{"compound": "C0.81H0.19 glass (ρ = 2.482 g/cm³)", "method": "r²SCAN+rVV10", "remark": "a learned potential made the glass", "Young's modulus [GPa]": 370.362, "mean coordination": 3.417, "mean bond length [Å]": 1.488, "formation energy [eV/atom]": 0.422, "pressure [GPa]": 7.537}
{"compound": "amorphous C38Si32H30 at 2.002 g/cm³", "method": "r²SCAN+rVV10", "remark": "a learned potential made the glass", "Young's modulus [GPa]": 120.984, "mean bond length [Å]": 1.893, "formation energy [eV/atom]": 0.075, "pressure [GPa]": -3.891}
{"compound": "amorphous B44H30N26 at 2.040 g/cm³", "method": "r²SCAN+rVV10", "remark": "a learned potential made the glass", "Young's modulus [GPa]": 161.906, "mean coordination": 3.958, "mean bond length [Å]": 1.582, "formation energy [eV/atom]": -0.480, "pressure [GPa]": 6.125}
{"compound": "C0.58H0.28Si0.14 glass (ρ = 1.901 g/cm³)", "method": "r²SCAN+rVV10", "remark": "a learned potential made the glass", "Young's modulus [GPa]": 124.791, "mean coordination": 3.417, "mean bond length [Å]": 1.669, "formation energy [eV/atom]": 0.250, "pressure [GPa]": -0.414}
{"compound": "amorphous Si78C22 at 2.298 g/cm³", "method": "r²SCAN+rVV10", "remark": "a learned potential made the glass", "Young's modulus [GPa]": 128.686, "mean bond length [Å]": 2.192, "formation energy [eV/atom]": 0.290, "pressure [GPa]": -5.377}
{"compound": "Si0.43B0.21C0.29N0.07 glass (ρ = 2.071 g/cm³)", "method": "r²SCAN+rVV10", "remark": "a learned potential made the glass", "Young's modulus [GPa]": 138.666, "mean bond length [Å]": 1.917, "formation energy [eV/atom]": 0.184, "pressure [GPa]": -6.452}
{"compound": "Si0.47N0.53 glass (ρ = 2.884 g/cm³)", "method": "r²SCAN+rVV10", "remark": "a learned potential made the glass", "Young's modulus [GPa]": 243.340, "mean coordination": 3.477, "mean bond length [Å]": 1.807, "formation energy [eV/atom]": -0.956, "pressure [GPa]": -6.307}